| Formula | Space group | Method | Result |
|---|---|---|---|
| Ba3MnN3 | P63/m | r2SCAN | hull distance 0.0 meV per atom; atomisation energy per atom 4.21 eV/atom; N(E_F) 0.33 per eV per atom; Sommerfeld parameter γ from the bare DOS at E_F 5.53 mJ/(mol K²); crystallographic density D_x 5.31 g/cm³ |
| TlCu6O8Br | Fm-3m | r2SCAN | hull distance 0.0 meV per atom; atomisation energy per atom 3.86 eV/atom; N(E_F) 0.15 per eV per atom; Sommerfeld parameter γ from the bare DOS at E_F 5.8 mJ/(mol K²); crystallographic density D_x 6.79 g/cm³; formation energy per atom including spin-orbit coupling -0.765 eV/atom |
| La3Rh2Pt2Ge4 | Immm | r2SCAN | hull distance 0.0 meV per atom; atomisation energy per atom 5.62 eV/atom; N(E_F) 0.55 per eV per atom; Sommerfeld parameter γ from the bare DOS at E_F 14.2 mJ/(mol K²); crystallographic density D_x 9.44 g/cm³; formation energy per atom including spin-orbit coupling -1.110 eV/atom |
| EuIrIn4 | Cmcm | r2SCAN | hull distance 12 meV per atom; atomisation energy per atom 3.64 eV/atom; N(E_F) 0.50 per eV per atom; Sommerfeld parameter γ from the bare DOS at E_F 7.08 mJ/(mol K²); crystallographic density D_x 9.38 g/cm³; formation energy per atom including spin-orbit coupling -0.492 eV/atom |
| AcCu2GeSi | I4mm | r2SCAN | hull distance 0.0 meV per atom; atomisation energy per atom 4.50 eV/atom; N(E_F) 0.29 per eV per atom; Sommerfeld parameter γ from the bare DOS at E_F 3.40 mJ/(mol K²); crystallographic density D_x 8.10 g/cm³; formation energy per atom including spin-orbit coupling -0.527 eV/atom |
| La5Zn2Bi | I4/mcm | r2SCAN | hull distance 20 meV per atom; atomisation energy per atom 3.61 eV/atom; N(E_F) 0.75 per eV per atom; Sommerfeld parameter γ from the bare DOS at E_F 14.24 mJ/(mol K²); crystallographic density D_x 6.82 g/cm³; formation energy per atom including spin-orbit coupling -0.489 eV/atom |
| BaCa2MgNi | P4/mmm | r2SCAN | hull distance 84 meV per atom; atomisation energy per atom 2.52 eV/atom; N(E_F) 0.53 per eV per atom; Sommerfeld parameter γ from the bare DOS at E_F 6.20 mJ/(mol K²); crystallographic density D_x 3.06 g/cm³ |
| V2Cr4Ga3N3 | C2/c | r2SCAN | hull distance 50 meV per atom; atomisation energy per atom 4.46 eV/atom; N(E_F) 0.25 per eV per atom; Sommerfeld parameter γ from the bare DOS at E_F 7.1 mJ/(mol K²); crystallographic density D_x 6.59 g/cm³ |
| Sc4NSe3 | Cmmm | r2SCAN | hull distance 119 meV per atom; atomisation energy per atom 5.36 eV/atom; N(E_F) 0.43 per eV per atom; Sommerfeld parameter γ from the bare DOS at E_F 8.08 mJ/(mol K²); crystallographic density D_x 4.95 g/cm³ |
| MnTi2Te4 | C2/m | r2SCAN | hull distance 0.0 meV per atom; atomisation energy per atom 3.88 eV/atom; N(E_F) 0.24 per eV per atom; Sommerfeld parameter γ from the bare DOS at E_F 3.92 mJ/(mol K²); crystallographic density D_x 6.15 g/cm³; formation energy per atom including spin-orbit coupling -0.779 eV/atom |
| ZnInGa6 | P4/mmm | r2SCAN | hull distance 137 meV per atom; atomisation energy per atom 2.48 eV/atom; N(E_F) 0.35 per eV per atom; Sommerfeld parameter γ from the bare DOS at E_F 6.64 mJ/(mol K²); crystallographic density D_x 6.71 g/cm³ |
| AgAu6Zn5 | Cmmm | r2SCAN | hull distance 13 meV per atom; atomisation energy per atom 2.76 eV/atom; N(E_F) 0.23 per eV per atom; Sommerfeld parameter γ from the bare DOS at E_F 6.4 mJ/(mol K²); crystallographic density D_x 14.02 g/cm³; formation energy per atom including spin-orbit coupling -0.200 eV/atom |